First-principles data

Si₂Th [P6/mmm, No. 191]
functional: DFT (r2SCAN)
hyperbolic bandwidth: 0.00 eV
chroma in the L*a*b* color space: 2
lightness in CIE L*a*b* colour space: 84
colour coordinate a*: 1
b* color value (+ yellow, − blue): 2
smallest principal plasma frequency ħω_p: 4.39 eV

Tl3Ag2Te6 [I4/mmm]
functional: r²SCAN+rVV10
hyperbolic bandwidth: 1.09 eV
chroma in the L*a*b* color space: 17
lightness in CIE L*a*b* colour space: 68
colour coordinate a*: 13
b* color value (+ yellow, − blue): 10
smallest principal plasma frequency ħω_p: 0.46 eV

Ca2Mg2Hg [I4/mmm]
functional: DFT (r2SCAN)
hyperbolic bandwidth: 0.00 eV
chroma in the L*a*b* color space: 9
lightness in CIE L*a*b* colour space: 92
colour coordinate a*: -2
b* color value (+ yellow, − blue): 9
smallest principal plasma frequency ħω_p: 4.05 eV

TiSnS2 [R-3m]
functional: r²SCAN+rVV10
hyperbolic bandwidth: 0.28 eV
chroma in the L*a*b* color space: 9
lightness in CIE L*a*b* colour space: 79
colour coordinate a*: -3
b* color value (+ yellow, − blue): 9
smallest principal plasma frequency ħω_p: 3.66 eV

Bi₂Pd [Fm3̄m, No. 225]
functional: r²SCAN+rVV10
hyperbolic bandwidth: 0.00 eV
chroma in the L*a*b* color space: 5
lightness in CIE L*a*b* colour space: 84
colour coordinate a*: -1
b* color value (+ yellow, − blue): -4
smallest principal plasma frequency ħω_p: 5.86 eV

1T-Te₂Zr [P3̄m1, No. 164]
functional: DFT (r2SCAN)
hyperbolic bandwidth: 0.00 eV
chroma in the L*a*b* color space: 22
lightness in CIE L*a*b* colour space: 65
colour coordinate a*: 14
b* color value (+ yellow, − blue): 17
solar absorptance α_s (flat surface): 58 %